Simulation summary

Within HSE03+SOC, NaBiZr₂O₆ (space group R3) is found to have a unit-cell volume (hexagonal axes) of 411.4 Å³ and a number of atoms in the cell of 30. Within r2SCANh, Mg₁₂Sb₆ON₁₇ (space group P1) is found to have a unit-cell volume (Z = 2) of 967.7 Å³ and a volume per atom of 13.44 Å³. Hf₃ZrO₈ (space group Pm3̄m) was studied in r2SCAN+rVV10, where its unit-cell volume equals 128.0 Å³, its number of formula units Z equals 1 and its volume per atom equals 10.66 Å³. YIrP (space group P6₃/mmc) was studied in r2SCAN, where its unit-cell volume equals 113.3 Å³ and its number of atoms in the cell equals 6. Within PBEsol, Ba2NiVS6 (space group P-3m1) is found to have a unit-cell volume of 204.6 Å³ and a number of atoms in the cell of 10. Mo₂W₅ (space group R3̄m) was studied in r2SCAN, where its unit-cell volume (hexagonal axes) equals 332.7 Å³, its number of formula units Z equals 3 and its volume per atom equals 15.84 Å³. TaMoRe₂ (space group P2/m) was studied in PBE, where its unit-cell volume (4 atoms) equals 63.48 Å³. TlAsO2 (space group Cc) was studied in r2SCAN, where its unit-cell volume equals 312.2 Å³, its number of atoms in the cell equals 16 and its volume per atom equals 19.51 Å³. KCuO (space group Cmcm) was studied in PBEsol, where its unit-cell volume equals 252.5 Å³ and its number of atoms in the cell equals 12. HfZn₇ (space group Fm3̄m) was studied in rev-vdW-DF2, where its unit-cell volume equals 518.3 Å³, its number of formula units Z equals 4 and its volume per atom equals 16.20 Å³. Zr₄N₅ (space group I4/m) was studied in r2SCAN, where its unit-cell volume (Z = 2) equals 235.3 Å³. L12 PdCu₃ (space group Pm3̄m) was studied in PBE, where its unit-cell volume (Z = 1) equals 51.48 Å³ and its volume per atom equals 12.87 Å³. CaAgGeSi₂ (space group I4mm) was studied in PBEsol, where its unit-cell volume equals 191.9 Å³ and its number of formula units Z equals 2. Ti₄PtLi (space group P4/mmm) was studied in rev-vdW-DF2, where its unit-cell volume (Z = 1) equals 100.3 Å³ and its volume per atom equals 16.72 Å³. Li10Mn8Ni9Ge9 (space group I-4m2) was studied in r2SCAN, where its unit-cell volume equals 897.1 Å³ and its number of formula units Z equals 2. PbSnZr₂O₆ (space group P4/mmm) was studied in PBE, where its unit-cell volume equals 146.3 Å³ and its number of atoms in the cell equals 10.